First-principles data

- Ba3In4Sn7 (C2/m): r²SCAN plasma frequency 3.39 eV, rms Fermi velocity 6.30 ×10⁵ m/s, resistivity times mean free path 29.4 ×10⁻¹⁶ Ω m², lowest plasma frequency 1.98 eV, highest plasma frequency 4.04 eV, resistivity times mean free path along best axis 22.8 ×10⁻¹⁶ Ω m²
- ThIr2Si2 (P4/nmm): r²SCAN plasma frequency 3.56 eV, rms Fermi velocity 3.96 ×10⁵ m/s, resistivity times mean free path 16.9 ×10⁻¹⁶ Ω m², lowest plasma frequency 1.78 eV, highest plasma frequency 4.18 eV, resistivity times mean free path along best axis 12.8 ×10⁻¹⁶ Ω m²